First-principles data

compound	space group	theory	mean Bader basin volume V_Bader of Y [Å3]	mean Bader basin volume V_Bader of Mg [Å3]	mean Bader basin volume V_Bader of Pt [Å3]	mean Bader basin volume V_Bader of Ga [Å3]
YMgPt2Ga2	P-3m1	r²SCAN	15.2	5.5	28.0	16.2